DFT results

[PBEsol+D3(BJ)] Al₄AsP₃ (P4̄3m): volume of the unit cell = 164.3 Å³, number of formula units Z = 1
[r²SCAN+rVV10] potassium copper phosphide (K₂Cu₅P₃) (R3m): volume of the unit cell (hexagonal axes) = 542.7 Å³, number of formula units Z = 3
[DFT-PBEsol] Ru₃Ag intermetallic (P4/mmm): volume of the unit cell = 56.65 Å³, number of atoms in the cell = 4, volume per atom = 14.16 Å³
[SevenNet-l3i5 (machine-learned potential)] barium strontium titanium oxide (BaSrTiO₄) (I4mm): volume of the unit cell (14 atoms) = 209.1 Å³
[DFT-PBEsol] indium selenide (InSe) (Pnnm): volume of the unit cell (8 atoms) = 204.1 Å³
[BEEF-vdW] Ru₉Ir intermetallic (P6̄m2): volume of the unit cell (10 atoms) = 139.7 Å³
[PET-OMAD-S (machine-learned potential)] gallium aluminum arsenide (GaAl₃As₄) (P4̄3m): volume of the unit cell = 183.0 Å³, number of formula units Z = 1
[MACE-MPA-0 (machine-learned potential)] CsLiSO₄ (P6₃): volume of the unit cell = 238.7 Å³, number of atoms in the cell = 14, volume per atom = 17.05 Å³
[r²SCAN+U] Bi3V16O32 (P1): volume of the unit cell (Z = 1) = 582.9 Å³, volume per atom = 11.43 Å³
[DFT (r2SCAN)] Cs6BaCl8 (Fm-3m): volume of the unit cell = 2733 Å³, number of formula units Z = 4
[DFT (r2SCAN)] BaAg(SO₄)₂ (C2/m): volume of the unit cell (24 atoms) = 378.2 Å³
[DFT (r2SCAN)] scandium rhodium aluminum boride (Sc₂Rh₅AlB₂) (P4/mmm): volume of the unit cell (10 atoms) = 139.7 Å³
[DFT-PBEsol] Hf4Ga3Si5 (Cm): volume of the unit cell (Z = 2) = 394.4 Å³, volume per atom = 16.44 Å³
[DFT (LDA)] cesium tantalum telluride (CsTa₃Te₃) (P2₁/m): volume of the unit cell = 403.6 Å³, number of atoms in the cell = 14
[SevenNet-l3i5+D3(BJ) (machine-learned potential)] calcium indium aluminum selenide (CaInAlSe₄) (I4̄): volume of the unit cell (Z = 2) = 390.5 Å³
[DFT (r2SCAN)] Ti₃WAlCo intermetallic (Amm2): volume of the unit cell (Z = 4) = 367.2 Å³, volume per atom = 15.30 Å³
[MACE-MPA-0 (machine-learned potential)] Nb3InN4 (Pm-3m): volume of the unit cell (8 atoms) = 92.36 Å³, volume per atom = 11.55 Å³
[SCAN] ScB₃N₄ (P4̄3m): volume of the unit cell = 62.42 Å³, number of atoms in the cell = 8, volume per atom = 7.802 Å³
[DFT (r2SCAN)] Ir₅Ni intermetallic (P4/mmm): volume of the unit cell (Z = 1) = 82.10 Å³, volume per atom = 13.68 Å³
[DFT (r2SCAN)] TiNiAu2 (Pmmn): volume of the unit cell (Z = 2) = 120.6 Å³
[r²SCAN+rVV10] BiZn2RhO5 (Cm): volume of the unit cell (Z = 16) = 1729 Å³
[DFT-PBEsol] HfPbSi₂O₈ (I4̄m2): volume of the unit cell = 268.7 Å³, number of atoms in the cell = 24
[DFT (r2SCAN)] MgCdZn3Se5 (R3m): volume of the unit cell (hexagonal axes, 30 atoms) = 737.4 Å³, volume per atom = 24.58 Å³
[DFT-PBEsol] CoNi₂In₃ intermetallic (P3̄m1): volume of the unit cell (6 atoms) = 88.94 Å³, volume per atom = 14.82 Å³
[PET-OMAD-S (machine-learned potential)] tantalum vanadium niobium sulfide (TaVNb₂S₁₀) (Cm): volume of the unit cell = 643.8 Å³, number of atoms in the cell = 28
[PET-OMat-S (machine-learned potential)] Ga4NSb2As (I-42m): volume of the unit cell (Z = 2) = 364.7 Å³, volume per atom = 22.79 Å³
[DFT (r2SCAN)] K₂SiS₄ (C2/c): volume of the unit cell (Z = 8) = 1555 Å³
[DFT (r2SCAN)] Cu₂Ge(PO₄)₂(OH)₂·4H₂O (P2₁/c): volume of the unit cell = 533.6 Å³, number of atoms in the cell = 58
[PET-OMAD-S (machine-learned potential)] scandium nitride (ScN) (P6̄m2): volume of the unit cell (Z = 1) = 22.87 Å³
[DFT-PBEsol] RbHg2 (Imma): volume of the unit cell (12 atoms) = 396.0 Å³
[DFT-PBEsol] FePt₄Zn intermetallic (P4/mmm): volume of the unit cell = 84.80 Å³, number of formula units Z = 1
[DFT (r2SCAN)] La2NS (R-3m): volume of the unit cell (hexagonal axes) = 262.2 Å³, number of formula units Z = 3